Calculated properties

SnAu2Sc (P4/mmm, No. 123) by r2SCAN meta-GGA => volume 19.6 Å³/atom
Al9Cu2Ba (I4_1/amd, No. 141) by r2SCAN meta-GGA => reflectance (450 nm) 72 %, reflectance (550 nm) 75 %, reflectance (633 nm) 78 %, reflectance (650 nm) 78 %
Pd7Ni3 (C2/m, No. 12) by r2SCAN meta-GGA => density 11 g/cm³
ZnPd4Mn3 (I4/mmm, No. 139) by r2SCAN meta-GGA => largest spin moment within a sphere 4.14 μB
AlScCa2Se5 (Cmc2_1, No. 36) by r2SCAN meta-GGA => static dielectric constant 17.2
Mo4BP3 (P6_3/mmc, No. 194), spin-orbit: if heavy by r2SCAN with the coupling to phonons => Sommerfeld coefficient γ in r2SCAN, with any correction for spin-orbit coupling 12.02 mJ/(mol K²)
Nb3Mo (Fm-3m) by DFT (PBEsol) (remark: without LO-TO splitting) => highest zone-center phonon frequency 243 cm-1
LiLaAmSbO6 (P-1) by r2SCAN meta-GGA => electron mass (along [10−1]) 4.4 m_e, electron mass (at 21° from [101]) 6.0 m_e, electron mass (at 2° from b) 12 m_e
lead sulfide (Pnma, No. 62) by HSE06, on the structure from r2SCAN+rVV10, of the electrons alone, at long wavelengths => birefringence in HSE06 0.376, refractive index in HSE06 3.317; vs measured: PbS (Fm-3m): refractive index = 4.1
GaCo2LaC (Cmcm, No. 63) by r2SCAN meta-GGA => resistivity times mean free path along worst axis 30.9 ×10⁻¹⁶ Ω m²
KLaCdCl6 (P-31c) by r2SCAN+rVV10 => mean electron effective mass 2.20 m_e
Hf8C2N3 (C2/m) by PET-OMat-S (machine-learned potential) => shear modulus (Hill average) 102.3 GPa, Young's modulus (Hill average) 257.3 GPa, Poisson's ratio (Hill average) 0.258, longitudinal speed of sound in a polycrystal 4.911 km/s, transverse speed of sound in a polycrystal 2.803 km/s, elastic Debye temperature 378.9 K
Al5Ni4Co (P3m1, No. 156), under an applied pressure of 8 GPa by PBEsol+DMFT => largest lasting moment of a d shell in the paramagnet 0.475 μB, largest instantaneous moment of a d shell 1.480 μB, mass enhancement of the quasiparticles 1.513
AuCs2H5 (I4mm, No. 107) by r2SCAN meta-GGA => mean phonon frequency (Cs) 51 cm-1, mean phonon frequency (Au) 70 cm-1, mean phonon frequency (H) 987 cm-1
In4PdRhSr2 (Amm2, No. 38) by r2SCAN meta-GGA => mean Bader basin volume (Sr) 19.8 Å³, mean Bader basin volume (Rh) 24.7 Å³, mean Bader basin volume (Pd) 24.6 Å³, mean Bader basin volume (In) 26.6 Å³
PtPdNi2 (Cmmm, No. 65) by r2SCAN meta-GGA => volume 13.1 Å³/atom